Within r2SCAN meta-GGA, orthorhombic HfMnB4 (Pbam, #55) is found to have an energy above the convex hull of 35 meV/atom, an atomization energy per atom of 6.40 eV/atom, a N(E_F) of 0.23 per eV per atom, a γ_band of 3.24 mJ/(mol K²), a volumetric mass density of 8.75 g/cm^3 and a formation energy per atom including spin-orbit coupling of -0.668 eV/atom.
Within r2SCAN meta-GGA, monoclinic Y2Ti4Al3N3 (C2/c, #15) is found to have an energy above the convex hull of 0.0 meV/atom, an atomization energy per atom of 5.63 eV/atom, a N(E_F) of 0.50 per eV per atom, a γ_band of 14.0 mJ/(mol K²) and a volumetric mass density of 4.59 g/cm^3.
orthorhombic MnFe2 (Immm, #71) was studied in r2SCAN meta-GGA, where its energy above the convex hull equals 140 meV/atom, its atomization energy per atom equals 4.05 eV/atom, its N(E_F) equals 0.67 per eV per atom, its γ_band equals 4.74 mJ/(mol K²) and its volumetric mass density equals 7.39 g/cm^3.
monoclinic FePtCu (P21/m, #11) was studied in r2SCAN meta-GGA, where its energy above the convex hull equals 57 meV/atom, its atomization energy per atom equals 4.92 eV/atom, its N(E_F) equals 0.49 per eV per atom, its γ_band equals 3.48 mJ/(mol K²), its volumetric mass density equals 13.2 g/cm^3 and its formation energy per atom including spin-orbit coupling equals -0.165 eV/atom.
Within r2SCAN meta-GGA, hexagonal BaZrZn4 (P6/mmm, #191) is found to have an energy above the convex hull of 0.0 meV/atom, an atomization energy per atom of 2.58 eV/atom, a N(E_F) of 0.56 per eV per atom, a γ_band of 7.86 mJ/(mol K²) and a volumetric mass density of 6.11 g/cm^3.
Within r2SCAN meta-GGA, tetragonal SrCa2Au3 (P4/mmm, #123) is found to have an energy above the convex hull of 49 meV/atom, an atomization energy per atom of 3.50 eV/atom, a N(E_F) of 0.67 per eV per atom, a γ_band of 9.42 mJ/(mol K²), a volumetric mass density of 8.48 g/cm^3 and a formation energy per atom including spin-orbit coupling of -0.795 eV/atom.
Within r2SCAN meta-GGA, tetragonal SmCo9Si4 (I4/mcm, #140) is found to have an energy above the convex hull of 0.0 meV/atom, a N(E_F) of 0.35 per eV per atom, a γ_band of 11.6 mJ/(mol K²), a volumetric mass density of 7.74 g/cm^3 and a net magnetisation without the 4f contribution of 10.09 μB per formula unit. In experiments on it, the density is 7.553 g/cm³ (Ce2Ni17Si9 type, powder, X-ray density, X-ray Rietveld refinement).
orthorhombic HfAu5 (Cmmm, #65) was studied in r2SCAN meta-GGA, where its energy above the convex hull equals 92 meV/atom, its atomization energy per atom equals 4.18 eV/atom, its N(E_F) equals 0.41 per eV per atom, its γ_band equals 5.76 mJ/(mol K²), its volumetric mass density equals 17.84 g/cm^3 and its formation energy per atom including spin-orbit coupling equals -0.285 eV/atom.
Within r2SCAN meta-GGA, orthorhombic MnAl6 is found to have a vib. entropy (50 K) of 7.7 J/(mol K), a vib. entropy (100 K) of 37.1 J/(mol K), a vib. entropy (200 K) of 109.2 J/(mol K), a vib. entropy (298 K) of 166.6 J/(mol K), a vib. entropy (600 K) of 280.7 J/(mol K) and a vib. entropy (1000 K) of 368.2 J/(mol K).
Within PBEsol+DMFT, TbNi2Ge2 (I4/mmm) is found to have a Sommerfeld coefficient γ of 8.690 mJ/(mol K²).
Within r2SCAN meta-GGA, cubic GdAg6O8Cl (Fm-3m, #225) is found to have an energy above the convex hull of 0.0 meV/atom, an atomization energy per atom of 3.62 eV/atom, a N(E_F) of 0.60 per eV per atom, a γ_band of 22.6 mJ/(mol K²) and a volumetric mass density of 6.57 g/cm^3.
Within r2SCAN meta-GGA, tetragonal Sc4NbCo5 (P4/mmm, #123) is found to have an energy above the convex hull of 17 meV/atom, an atomization energy per atom of 4.89 eV/atom, a N(E_F) of 0.46 per eV per atom, a γ_band of 10.8 mJ/(mol K²) and a volumetric mass density of 6.11 g/cm^3.
Within PBEsol+DMFT, FeCo3Pt3 (R3m) (on the lattice of FeCo3Ni3) is found to have a Sommerfeld coefficient γ of 47.698 mJ/(mol K²).
Within r2SCAN meta-GGA, GaAlO3 (R3c) is found to have a softest optical mode frequency at q = 0 (negative if unstable) of 200.8 cm-1, an average linear thermal expansion coefficient at 300 K of 5.720 ×10⁻⁶ K⁻¹, a heat-capacity-weighted average of the mode Grüneisen parameters at 300 K of 1.338, an isobaric heat capacity at 300 K of 86.00 J/(mol K) and an entropy at 298.15 K of 64.45 J/(mol K).
rhombohedral Sc2GeTe (R-3m, #166) (element: Ge) was studied in r2SCAN+rVV10, harmonic, where its upper-to-lower edge frequency ratio of the lowest phonon band gap (r2SCAN, 1 if no gap) equals 1.06, its zero-point energy (ZPE) calculated with r2SCAN equals 30.8 meV/atom, its r2SCAN phonon entropy S_ph(298 K) equals 132.8 J/(mol K), its germanium phonon band centre ω_av (r2SCAN) equals 168 cm-1, its mean force constant of Ge (r2SCAN) equals 134 N/m and its RMS displacement of Ge along one axis at 0 K (r2SCAN) equals 0.0401 Å.
trigonal ZnBeS2 (P3m1, #156) was studied in r2SCAN meta-GGA, where its vib. entropy (50 K) equals 6.0 J/(mol K), its vib. entropy (100 K) equals 22.4 J/(mol K), its vib. entropy (200 K) equals 58.8 J/(mol K), its vib. entropy (298 K) equals 89.2 J/(mol K), its vib. entropy (600 K) equals 152.0 J/(mol K) and its vib. entropy (1000 K) equals 201.2 J/(mol K).
tetragonal HfZrCo2Pt2Zn2 (P-4m2, #115) was studied in PBEsol+DMFT, where its Sommerfeld coefficient γ equals 38.912 mJ/(mol K²).
Within r2SCAN+U, orthorhombic U(PO4)Cl (Cmcm, #63) is found to have a vib. entropy (50 K) of 14.7 J/(mol K), a vib. entropy (100 K) of 46.9 J/(mol K), a vib. entropy (200 K) of 105.7 J/(mol K), a vib. entropy (298 K) of 151.9 J/(mol K), a vib. entropy (600 K) of 251.3 J/(mol K) and a vib. entropy (1000 K) of 333.9 J/(mol K).
orthorhombic SrMg2Ir (Cmcm, #63) was studied in r2SCAN meta-GGA, where its energy above the convex hull equals 0.0 meV/atom, its atomization energy per atom equals 3.41 eV/atom, its N(E_F) equals 0.48 per eV per atom, its γ_band equals 4.52 mJ/(mol K²), its volumetric mass density equals 5.64 g/cm^3 and its formation energy per atom including spin-orbit coupling equals -0.303 eV/atom.
Within r2SCAN meta-GGA, orthorhombic Fe3Pt4Zn (Pmmm, #47) is found to have an energy above the convex hull of 35 meV/atom, an atomization energy per atom of 5.15 eV/atom, a N(E_F) of 0.46 per eV per atom, a γ_band of 8.72 mJ/(mol K²), a volumetric mass density of 14.99 g/cm^3 and a formation energy per atom including spin-orbit coupling of -0.362 eV/atom.
La2ScVS6 (P21/c) was studied in r2SCAN meta-GGA, where its C_V at 50 K equals 56 J/(mol K), its C_V at 100 K equals 136 J/(mol K), its C_V at 200 K equals 208 J/(mol K), its C_V at 298 K equals 229 J/(mol K), its C_V at 600 K equals 244 J/(mol K) and its C_V at 1000 K equals 247 J/(mol K).
Within r2SCAN meta-GGA, cubic Pd2ZnAl (Fm-3m, #225) is found to have an energy above the convex hull of 12 meV/atom, an atomization energy per atom of 4.06 eV/atom, a N(E_F) of 0.34 per eV per atom, a γ_band of 3.20 mJ/(mol K²) and a volumetric mass density of 9.02 g/cm^3.
Zr4O (Cmce) was studied in a learned potential, quasi-harmonic to first order, at constant pressure, without any electrons' part, on a structure that the potential relaxed and DFT didn't, where its constant-pressure heat capacity at 300 K from a machine-learning potential equals 113.5 J/(mol K).
orthorhombic Y4RuZn3 (Pmmm, #47) was studied in r2SCAN meta-GGA, where its energy above the convex hull equals 10 meV/atom, its atomization energy per atom equals 3.79 eV/atom, its N(E_F) equals 0.73 per eV per atom, its γ_band equals 13.68 mJ/(mol K²) and its volumetric mass density equals 6.22 g/cm^3.